Simulation summary

r²SCAN+SOC predicts that intermetallic NiPdAg in #129 has a spin magnetization of 0.26 T.
DFT-r2SCAN predicts that PbTa2V2O11 in R-3m has a band-gap shift per unit pressure of 11.9 meV/GPa, a theoretical ∂E<sub>g</sub>/∂(ln V) of -1.25 eV, a theoretical volume deformation potential of the minimum direct band gap of -1.29 eV and a K of 105 GPa.
DFT-r2SCAN gives UReB3 in P63/mmc a reflectance at a wavelength of 450 nm of 51 %, a reflectance at a wavelength of 550 nm of 53 %, a reflectance at a wavelength of 633 nm of 53 % and a reflectance at a wavelength of 650 nm of 53 %.
DFT-r2SCAN gives monoclinic K<sub>1.5</sub>Na<sub>0.5</sub>SeO<sub>4</sub> a band-gap shift per unit pressure of 70.7 meV/GPa, a theoretical ∂E<sub>g</sub>/∂(ln V) of -2.38 eV, a theoretical volume deformation potential of the minimum direct band gap of -2.36 eV and a K of 33.6 GPa.
DFT-PBEsol gives a neutral Cu vacancy defect (site 1 of 2) in Cu<sub>2</sub>In<sub>2</sub>S<sub>6</sub>Si in #9 (44-atom cell, from the pure elements) an E<sub>f</sub> of 0.76 eV.
DFT-r2SCAN gives Sn substituting for In in Mg3Pd4In2 in P-3m1 (1 in 8) a N(E) within ~0.4 eV of E<sub>F</sub> of 0.350 states/eV per atom.
DFT-HSE06 gives PrTaO4 in P21/c a high-frequency dielectric constant ε<sub>∞</sub> of 4.37, an index of refraction (n) of 2.09, a birefringence δ of 0.043, a reflectivity below the band gap of 0.124 and an electronic part of the polarisability (α<sub>el</sub>) of 10.2 Å³ per formula unit.
DFT-r2SCAN gives Rb3ScF6 in Fm-3m (remark: has imaginary modes; without LO-TO splitting) a highest phonon wavenumber at q = 0 (without LO–TO splitting) of 530 1/cm.
DFT-r2SCAN predicts that intermetallic Ba<sub>2</sub>PdAuAl<sub>4</sub> in #38 has an elastic constant C<sub>44</sub> of 17.9 GPa, an elastic constant C<sub>55</sub> of 21.8 GPa and an elastic constant C<sub>66</sub> of 49.1 GPa.
DFT-r2SCAN gives ordered LaCo<sub>2</sub>Si<sub>0.5</sub>Ge<sub>0.5</sub>N in #38 (spins ferromagnetic) (remark: doubtful) a formation energy from the elements of -0.68 eV per atom.
PBE+D3 gives cubic perovskite rubidium cobalt fluoride (remark: the highest polar mode's) a TO phonon frequency at Γ of 350 1/cm.
DFT-r2SCAN predicts that Sc3Pd12Sn in P4/mmm has a G-modulus of 58.7 GPa, a Young's modulus of elasticity of 157 GPa, a Poisson's coefficient ν of 0.34, a crystal density of 10.1 g/cm³, a K of 161 GPa and an elastic anisotropy index Aᵁ of 1.1.
DFT-r2SCAN predicts that FePtSi2 in Pmn21 has a V/N of 13.6 Å³/atom.
DFT-r2SCAN gives BiCZr<sub>2</sub> in #160 a Fermi-level DOS projected onto Zr 4d orbitals (per eV per Zr atom) of 0.52, a Fermi-level DOS projected onto C 2p orbitals (per eV per C atom) of 0.070, a Fermi-level DOS projected onto Bi 6s orbitals (per eV per Bi atom) of 0.014 and a Fermi-level DOS projected onto Bi 6p orbitals (per eV per Bi atom) of 0.51.
DFT-r2SCAN predicts that intermetallic Sc<sub>2</sub>Pt<sub>4</sub>AlSn in #38 has a ρλ figure of merit along the worst transport axis of 41.0 ×10⁻¹⁶ Ω m².
DFT-r2SCAN gives Ge<sub>3</sub>Mn<sub>16</sub>SbTe<sub>8</sub> in #12 a G-modulus of 14 GPa and a Young's modulus of elasticity of 33 GPa.
r²SCAN+rVV10 predicts that Sr2Ca3Bi2Cu4O12 in I4/mmm has a V/N of 13.3 Å³/atom.
r²SCAN+rVV10 predicts that intermetallic Sr<sub>2</sub>SnBi<sub>2</sub> in #36 has a formation energy from the elements of -0.77 eV per atom.
r²SCAN+U shifted to the HSE06 gap gives Tl<sub>3</sub>CdNi<sub>2</sub>F<sub>9</sub> (thallium cadmium nickel fluoride) in #164 a direct absorption onset at α = 1 μm⁻¹ of 4.82 eV, a theoretical E<sub>onset</sub> − E<sub>g</sub> of 0.16 eV, a direct absorption onset at α = 10 μm⁻¹ of 5.01 eV, a direct-transition absorption coefficient α(589 nm) of 0.00 per μm and a photovoltaic efficiency limit of a 0.5 μm film from direct optical transitions of 0.0 %.
r²SCAN+rVV10 gives In<sub>2</sub>S<sub>3</sub> (indium sulfide) in #12 a conduction-band effective mass along b of 0.19 m_e, an electron effective mass in a direction tilted 14 degrees from the c axis of 0.21 m_e and an electron effective mass m* along a direction tilted 14° from the reciprocal axis a* of 0.28 m_e.
DFT-PBEsol gives a 2D sheet of C<sub>3</sub>NH<sub>5</sub>Br an electron affinity of 2.64 eV.
DFT-r2SCAN predicts that Zr2Rh2BiAs in Pm has a V/N of 20.3 Å³/atom.
r²SCAN+SOC predicts that hole-type charge carriers in GaInSe<sub>3</sub>TeZn in #1 has a Seebeck coefficient S at T = 300 K and doping concentration 1e+18 cm⁻³ of 441 μV K⁻¹, a Seebeck coefficient S at T = 300 K and doping concentration 1e+19 cm⁻³ of 255 μV K⁻¹, a Seebeck coefficient S at T = 300 K and doping concentration 1e+20 cm⁻³ of 119 μV K⁻¹ and a Seebeck coefficient S at T = 300 K and doping concentration 1e+21 cm⁻³ of 56 μV K⁻¹.
r²SCAN+rVV10 predicts that BrGaS in #29 has an energy above hull (E<sub>hull</sub>) of 0.0 meV atom⁻¹, a cohesive energy E<sub>c</sub> of 3.41 eV per atom and a crystal density of 3.87 g/cm³.
DFT-HSE06 predicts that conduction electrons in HoAgTe<sub>2</sub> (holmium silver telluride) in #113 has a maximum PF/τ at 300 K of 11 ×10¹⁰ W/(m K² s), a maximum PF/τ at 600 K of 38 ×10¹⁰ W/(m K² s) and a maximum PF/τ at 900 K of 70 ×10¹⁰ W/(m K² s).
DFT-r2SCAN gives Pd4Zn in R-3m a formation energy from the elements of -0.21 eV per atom.
r²SCAN+U+rVV10 gives Rb<sub>2</sub>MgMnCl<sub>6</sub> (rubidium magnesium manganese chloride) in #166 a mean Bader charge on rubidium atoms of 0.89 e, a mean Bader charge on magnesium atoms of 1.74 e, a mean Bader charge on manganese atoms of 1.45 e and a mean Bader charge on chlorine atoms of -0.83 e.
r²SCAN+SOC gives holes in YBi2O4Br in P4/mmm a maximum PF/τ at 300 K of 14 ×10¹⁰ W/(m K² s), a maximum PF/τ at 600 K of 38 ×10¹⁰ W/(m K² s) and a maximum PF/τ at 900 K of 56 ×10¹⁰ W/(m K² s).
r²SCAN+U predicts that Mg3NiO4 in Cmmm (at 600 K) has a wavenumber below which modes carry 50% of the heat in a polycrystal with 100 nm grains of 191 1/cm and a wavenumber below which modes carry 90% of the heat in a polycrystal with 100 nm grains of 419 1/cm.
DFT-r2SCAN predicts that BCRb in #194 has a crystal density of 4.653 g/cm³, an average nearest-neighbor distance ⟨d<sub>NN</sub>⟩ of 2.101 Å, a lattice parameter a of 2.926 Å, a lattice parameter c of 10.43 Å and an average distance from the Rb site to its 18 nearest neighbors of 3.046 Å.
r²SCAN+U predicts that Ba<sub>2</sub>AgPuO<sub>6</sub> (barium silver plutonium oxide) in #12 has a mean Bader charge on silver atoms of 0.78 e, a mean Bader charge on barium atoms of 1.62 e, a mean Bader charge on plutonium atoms of 2.65 e and a mean Bader charge on oxygen atoms of -1.11 e.
r²SCAN with HSE06 band edges predicts that a Sc<sub>3</sub>RuC<sub>4</sub> contact on Ge(001) (remark: this method failed its lab check) has a Schottky barrier Φ<sub>n</sub> of 0.33 eV and a Schottky barrier Φ<sub>p</sub> of 0.32 eV.